Calculated properties

- Sc-Pt-Cu compound Sc₈PtCu₂ (C2/m): DFT-r2SCAN Bader volume averaged over Sc sites 14.5 Å³, Bader volume averaged over Pt sites 41.7 Å³, Bader volume averaged over Cu sites 33.9 Å³
- BaGeTe₂ (C2/c): r2SCAN+rVV10 Bader volume averaged over Ba sites 29.6 Å³, Bader volume averaged over Ge sites 25.9 Å³, Bader volume averaged over Te sites 48.3 Å³
- germanium diiodide (GeI₂) (R3̄m): r2SCAN+rVV10 Bader volume averaged over Ge sites 19.2 Å³, Bader volume averaged over I sites 43.9 Å³
- Ca₄CrN₄ (calcium chromium nitride) (P1̄): DFT-r2SCAN Bader volume averaged over Ca sites 13.2 Å³, Bader volume averaged over Cr sites 9.2 Å³, Bader volume averaged over N sites 18.4 Å³
- In-Ga compound In₃Ga₅ (P4/mmm): DFT-r2SCAN Bader volume averaged over In sites 24.9 Å³, Bader volume averaged over Ga sites 18.8 Å³
- C₂₃H₂₈N₂O₅ (C2): r2SCAN+rVV10 Bader volume averaged over C sites 9.2 Å³, Bader volume averaged over H sites 6.5 Å³, Bader volume averaged over O sites 16.2 Å³, Bader volume averaged over N sites 13.8 Å³
- Mg2Zn2In (P4/mbm): DFT-r2SCAN Bader volume averaged over Mg sites 7.5 Å³, Bader volume averaged over Zn sites 26.1 Å³, Bader volume averaged over In sites 30.5 Å³
- PdZn8 (I4/mmm): DFT-r2SCAN Bader volume averaged over Pd sites 17.6 Å³, Bader volume averaged over Zn sites 13.4 Å³